First-principles data

Calculations on RhPt (R-3m) with r2SCAN yield an energy of formation of -0.01 eV per atom.
With r2SCAN, we obtain for BaIn2(P2O7)2 (C2/c) an energy of formation of -2.48 eV per atom.